Crystal & Space group & Case & Method & Result \\
\hline
Ni9Si4B2 & I-42m & - & r²SCAN & unscreened free-carrier plasma energy ħω_p 3.02 eV; smallest principal Drude plasma energy ħω_p 2.07 eV; lowest volume plasmon energy Ep 21.40 eV; solar-weighted absorptance of an optically thick sample 46 %; luminous transmittance of a 10 nm thick film 25 %; width of the energy range where the principal components of Re ε differ in sign 0.00 eV \\
CsTlCdTe3 & Cc, #9 & - & r2SCAN+rVV10 & magnetization M 0.00 μB per atom \\
CoPt3Cu2 & Pmm2, #25 & neutral vacancy on the Co sublattice (VCo), 36-atom cell & GGA-PBEsol & density of states N(E) averaged over approximately EF ± 0.4 eV 1.010 states/eV per atom; spin polarisation near the Fermi level -29.62 %; total magnetization of the cell 11.52 μB; largest on-site spin moment 1.849 μB \\
Sn2Sb2Te4S & P-3m1, #164 & - & r2SCAN+rVV10 shifted to the HSE06 gap & computed E_onset − Eg 0.30 eV; photon energy at which the direct absorption coefficient reaches 10 μm⁻¹ 0.96 eV; optical absorption coefficient for vertical transitions at a wavelength of 589 nm 100 per μm; theoretical maximum power conversion efficiency of a 0.5 μm thick solar cell from direct absorption 6.3 % \\